{"compound": "GeSi", "space_group": "P-6m2", "method": "r²SCAN", "gap slope with pressure [meV/GPa]": 0.8, "theoretical gap slope with log volume [eV]": -0.07, "theoretical least direct gap slope with log volume [eV]": -3.13, "hydrostatic bulk modulus [GPa]": 84.4}
{"compound": "ZrSn₂F₈", "space_group": "#12", "method": "r²SCAN+rVV10 and r²SCAN", "strongest infrared line [cm-1]": 434, "strongest infrared line's intensity [km/mol]": 1159, "total infrared intensity [km/mol]": 5060, "highest polar longitudinal frequency [cm-1]": 591}